a fit to the RPA's screening (on r²SCAN's bands) run on Cu2InAlSeS3 [P1] finished: reciprocal screening length = 1.25 Å⁻¹
a fit to the RPA's screening (on r²SCAN's bands) run on Ca₄Al₂Si₂O₁₁ [No. 5] finished: reciprocal screening length = 1.47 Å⁻¹
a fit to the RPA's screening (on r²SCAN's bands) run on chalcopyrite CdSiAs₂ finished: reciprocal screening length = 1.20 Å⁻¹
a fit to the RPA's screening (on r²SCAN's bands) run on cubic Ca₂Ge finished: reciprocal screening length = 1.13 Å⁻¹
a fit to the RPA's screening (on r²SCAN's bands) run on K₃VO₄ [No. 198] finished: reciprocal screening length = 1.34 Å⁻¹
a fit to the RPA's screening (on r²SCAN's bands) run on Si₁₇C₁₈ [No. 8] finished: reciprocal screening length = 1.42 Å⁻¹
a fit to the RPA's screening (on r²SCAN's bands) run on CuAl₅S₈ [No. 216] finished: reciprocal screening length = 1.30 Å⁻¹